First-principles data

According to r2SCAN, MnAuAsO (space group P4/nmm) has a nearest neighbours (Mn–O) of 2.05 Å and a nearest neighbours (Au–As) of 2.58 Å.
At the HSE06 level, Mn4CrO8 (space group C2/m) shows a calculated band gap of 2.30 eV.
According to DD-RSH-CAM, a missing oxygen atom (V_O) in Sr2ZnPdO5 (space group Cmc2_1) (Wyckoff position 4a (0, 0.36, 0.68)) (remark: further charges may be stable) has a transition level above valence band (+2/+1) of 0.15 eV, a transition level below conduction band (+2/+1) of 2.80 eV, a transition level above valence band (+1/0) of 1.64 eV and a transition level below conduction band (+1/0) of 1.30 eV.
At the G₀W₀@r2SCAN, before the exciton level, Y2O2(O2) (space group C2/m) shows a calculated band gap by G0W0, before the exciton of 6.49 eV.
According to r2SCAN, for the best-conducting or the mean polarisation, Na3IrB (space group P4/nmm) (remark: above a zero of ε1 at 3.20 eV that is too damped to count) has an energy of the lowest plasmon for the best-conducting or the mean polarisation of 8.48 eV.
In the lab, unstrained Bi2Te3 (R-3m) shows a band gap of 0.13 eV (298 K). According to rVV10, rhombohedral bismuth telluride (uniaxial strain ∥ [11-20]: -1.5%) has a calculated band gap of 0.25 eV.
At the r2SCAN level, TiTa3Fe8 (space group R3m) shows a states at the Fermi level per eV per atom of its element (Ti 3d) of 0.88, a states at the Fermi level per eV per atom of its element (Ta 5d) of 1.37 and a states at the Fermi level per eV per atom of its element (Fe 3d) of 0.59.
According to r2SCAN, MgFe6Ge6 (space group P6/mmm) has a resistivity times mean free path along worst axis of 48.6 ×10⁻¹⁶ Ω m².